{"formula": "BaPdGa", "sg": "C2/m", "xc": "r²SCAN", "absorption of a small sphere in water (400 to 700 nm) [μm²/μm³]": 32, "absorption of a small sphere in water (700 to 1350 nm) [μm²/μm³]": 5.4}
{"formula": "CaIn3Zn", "sg": "I4mm", "xc": "SevenNet-0 (machine-learned potential)", "bulk modulus [GPa]": 38}
{"formula": "AlGaAs2(001) with a TiN overlayer", "xc": "r²SCAN", "interface energy [J/m²]": 1.62}
{"formula": "InZr4Se8", "sg": "R-3m", "xc": "r2SCAN+rVV10", "reflectance (450 nm) [%]": 32, "reflectance (550 nm) [%]": 44, "reflectance (633 nm) [%]": 35, "reflectance (650 nm) [%]": 35}
{"formula": "brannerite-type magnesium metavanadate", "xc": "r2SCAN+rVV10 shifted to the HSE06 gap", "onset of direct absorption at 1 per μm [eV]": 4.44, "calculated onset above band gap [eV]": 0.26, "onset of direct absorption at 10 per μm [eV]": 4.45, "direct absorption at 589 nm [per μm]": 0.00, "efficiency of an ideal solar cell 0.5 μm thick by direct absorption [%]": 0.0}
{"formula": "CaGa5", "sg": "Immm", "xc": "r²SCAN", "interband ε2 (3 eV)": 15, "interband ε2 (5 eV)": 3.9}
{"formula": "La2NiSb4", "sg": "P-4m2", "xc": "r²SCAN", "superconducting gap [meV]": 0.031, "London penetration depth [nm]": 65, "coherence length [nm]": 2500, "Sommerfeld coefficient with phonon enhancement [mJ/(K² mol of formula units)]": 12, "states of both spins at Fermi level [per eV per atom]": 0.52, "plasma energy [eV]": 3.6}
{"formula": "trirutile LiNiFeF6", "sg": "P42nm", "xc": "r2SCAN+U", "net magnetic moment [μB/atom]": 0.33}